Simulation summary

Formula, Space group, Theory, m(Ti) [μB]
RbTi₂Cl₈, P1̄, r2SCAN+U+rVV10, 0.43